First-principles data

[r2SCAN] MgCo₄In (F4̄3m): net magnetization = 1.18 μB per atom
[DD-RSH-CAM] ordered Mg₀.₅Cd₀.₅Te₀.₂₅Se₀.₇₅ (C2), V_Te defect (remark: further charges may be stable): transition level ε(2+/0) measured from the VBM = 1.76 eV, transition level ε(2+/0) measured down from the CBM = 1.26 eV
[PET-MAD-S 1.6 (machine-learned potential)] Ag₃AsS₃Te (R3m) (remark: doubtful: it relaxed to a cell whose proportions differ from the given one's by over 8%): formation energy per atom = 0.00 eV per atom
[PBEsol] Cu3AsS4 (I-42m), Ge substituting for Cu (site 1 of 2), 1 in 12: energy of substitution = 0.96 eV
[Stillinger-Weber (force field)] CdHgZn₄S₂Te₄ (C222): V/N = 26.9 Å³/atom
[r2SCAN] La4FeOS6 (P63mc): V/N = 22.2 Å³/atom
[N12] Rb₂LiInF₆ (Fm3̄m): lowest zone-center optical phonon frequency (negative if imaginary) = 90.52 cm^-1, average electronic part of the relative permittivity = 2.175, long-wavelength index of refraction (isotropic average) = 1.475, signed birefringence (n_ε − n_ω) = 0.000
[HSE06] fcc Mo (remark: doubtful: it includes the strain energy of another functional's geometry): energy relative to bcc = 581.0 meV/atom
[r2SCAN] PtZn₃ (I4/mmm): room-temperature resistivity = 10.0 μΩ-cm
[PET-MAD-S 1.6 (machine-learned potential)] Sn4Si9C (Cm): V/N = 21.7 Å³/atom
[PBEsol] Mg4ZnS2Se3 (Imm2), +0.75% biaxial strain in the (001) plane: lowest zone-center optical phonon frequency (negative if imaginary) = 50.52 cm^-1, average electronic part of the relative permittivity = 4.923, long-wavelength index of refraction (isotropic average) = 2.219
[r2SCAN] Pt₆TlSn (P4/mmm): Pt 5d orbital occupancy per atom = 9.0, centroid of the occupied Pt 5d PDOS (E_F = 0) = -3.08 eV, Tl 6s orbital occupancy per atom = 1.4, centroid of the occupied Tl 6s PDOS (E_F = 0) = -6.89 eV, Tl 6p orbital occupancy per atom = 2.0, centroid of the occupied Tl 6p PDOS (E_F = 0) = -4.48 eV
[MACE-MPA-0 (machine-learned potential)] CrMn₂AlB₄ (Pmmm): bulk modulus K = 249 GPa
[r²SCAN with HSE06 band edges] B-type Sc₂O₃ (C2/m), Zr_Sc defect, 4i site, fractional coordinates 0.14, 0, 0.49, growth regime where this defect forms most readily (remark: further charges may be stable): defect formation energy of the +1 charge state for E_F at the valence band edge = -4.08 eV, defect formation energy of the 0 charge state for E_F at the valence band edge = 0.48 eV, defect formation energy of the -1 charge state for E_F at the valence band edge = 6.22 eV
[r2SCAN] PdRh₂Te₄ (C2/m): elastic constant C44 = 33.8 GPa, elastic constant C55 = 33.0 GPa, elastic constant C66 = 27.1 GPa, elastic constant C15 = -11.4 GPa, elastic constant C25 = -0.1 GPa, elastic constant C35 = -4.4 GPa
[HSE06] rutile TiO2 (P42/mnm), Nb on Ti's site next to interstitial H (remark: sensitive to the host's soft mode): net magnetic moment of the defect with charge +2 = 0 Bohr magnetons, net magnetic moment of the defect with charge 0 = 2 Bohr magnetons